Crystal & Space group & Method & Remark & Energy of mixing ΔE$_{mix}$ (reference states: Sr$_{3}$CoC$_{3}$N$_{3}$ and Sr$_{3}$CoC$_{3}$P$_{3}$, both in space group P63/m) [meV atom⁻¹] \\
\hline
Sr$_{3}$CoC$_{3}$PN$_{2}$ & Pm & HSE06 & doubtful: the cell and its end members may not have kept one structure & 11.01 \\